tetragonal VRh2Zn (P4/mmm, tetragonal) / r2SCAN / average Bader volume of V 9.4 Å^3 / average Bader volume of Rh 16.9 Å^3 / average Bader volume of Zn 10.8 Å^3
tetragonal Nb5Si4 (P41212, tetragonal) / r2SCAN / average Bader volume of Nb 14.7 Å^3 / average Bader volume of Si 17.2 Å^3
monoclinic Pd2HfF8 (C2/m, monoclinic) / r2SCAN / average Bader volume of Pd 14.9 Å^3 / average Bader volume of Hf 9.8 Å^3 / average Bader volume of F 14.3 Å^3
Tl2PaU2Se6 (C2/m) / r²SCAN+rVV10 / average Bader volume of Tl 32.5 Å^3 / average Bader volume of Pa 21.7 Å^3 / average Bader volume of U 22.4 Å^3 / average Bader volume of Se 35.6 Å^3
orthorhombic ReFeP (Pnma, orthorhombic) / r2SCAN / average Bader volume of Re 13.9 Å^3 / average Bader volume of Fe 9.2 Å^3 / average Bader volume of P 11.7 Å^3
tetragonal La3YAg4 (P4/mmm, tetragonal) / r2SCAN / average Bader volume of La 25.0 Å^3 / average Bader volume of Y 17.3 Å^3 / average Bader volume of Ag 30.4 Å^3
monoclinic RbBaSbSe4 (P21/m, monoclinic) / r²SCAN+rVV10 / average Bader volume of Rb 29.3 Å^3 / average Bader volume of Ba 28.1 Å^3 / average Bader volume of Sb 21.5 Å^3 / average Bader volume of Se 40.6 Å^3
K2InI3 (Immm) / r²SCAN+rVV10 / average Bader volume of K 22.7 Å^3 / average Bader volume of In 33.3 Å^3 / average Bader volume of I 58.6 Å^3
LaRhPt (P-6m2) / r2SCAN / average Bader volume of La 20.8 Å^3 / average Bader volume of Rh 21.5 Å^3 / average Bader volume of Pt 24.5 Å^3
orthorhombic RbLiThTe3 (Cmcm, orthorhombic) / r²SCAN+rVV10 / average Bader volume of Rb 29.7 Å^3 / average Bader volume of Li 3.9 Å^3 / average Bader volume of Th 24.0 Å^3 / average Bader volume of Te 51.5 Å^3
Ag4SF3 (P2/c) / r2SCAN / average Bader volume of Ag 16.9 Å^3 / average Bader volume of S 19.0 Å^3 / average Bader volume of F 11.8 Å^3
tetragonal YRuBN (P4/nmm, tetragonal) / r2SCAN / average Bader volume of Y 13.2 Å^3 / average Bader volume of Ru 15.7 Å^3 / average Bader volume of B 6.4 Å^3 / average Bader volume of N 15.2 Å^3
hexagonal Zr6MnAl2 (P-62m, hexagonal) / r2SCAN / average Bader volume of Zr 18.8 Å^3 / average Bader volume of Mn 22.6 Å^3 / average Bader volume of Al 25.3 Å^3
monoclinic Rb3Sr2USe6 (C2/m, monoclinic) / r²SCAN+rVV10 / average Bader volume of Rb 29.2 Å^3 / average Bader volume of Sr 19.7 Å^3 / average Bader volume of U 20.0 Å^3 / average Bader volume of Se 41.0 Å^3
CaAgAl4 (C2/m) / r2SCAN / average Bader volume of Ca 14.9 Å^3 / average Bader volume of Ag 29.7 Å^3 / average Bader volume of Al 18.9 Å^3
orthorhombic UPd2Ga (Pnma, orthorhombic) / r2SCAN / average Bader volume of U 21.4 Å^3 / average Bader volume of Pd 19.8 Å^3 / average Bader volume of Ga 14.2 Å^3
rhombohedral Ni3TiSb2(PO4)6 (R3, rhombohedral) / r²SCAN+U / average Bader volume of Ni 9.2 Å^3 / average Bader volume of Ti 6.6 Å^3 / average Bader volume of Sb 14.5 Å^3 / average Bader volume of P 2.9 Å^3 / average Bader volume of O 15.2 Å^3
cubic ScRhGa3 (Pm-3m, cubic) / r2SCAN / average Bader volume of Sc 11.1 Å^3 / average Bader volume of Rh 19.3 Å^3 / average Bader volume of Ga 16.6 Å^3
Ta5W4 (I4/mmm) / r2SCAN / average Bader volume of Ta 15.8 Å^3 / average Bader volume of W 18.5 Å^3
FeTeSe (Pmn21) / r2SCAN / average Bader volume of Fe 12.4 Å^3 / average Bader volume of Te 29.0 Å^3 / average Bader volume of Se 25.6 Å^3
orthorhombic Ca3Ir4Si4 (Immm, orthorhombic) / r2SCAN / average Bader volume of Ca 12.9 Å^3 / average Bader volume of Ir 26.6 Å^3 / average Bader volume of Si 14.6 Å^3
orthorhombic ZrIn2 (Cmmm, orthorhombic) / r2SCAN / average Bader volume of Zr 17.9 Å^3 / average Bader volume of In 24.3 Å^3
orthorhombic LaFe2Ga3 (Cmcm, orthorhombic) / r2SCAN / average Bader volume of La 23.4 Å^3 / average Bader volume of Fe 14.5 Å^3 / average Bader volume of Ga 18.0 Å^3
orthorhombic Sr5Al2As6 (Pbam, orthorhombic) / r²SCAN+rVV10 / average Bader volume of Sr 19.5 Å^3 / average Bader volume of Al 9.3 Å^3 / average Bader volume of As 39.0 Å^3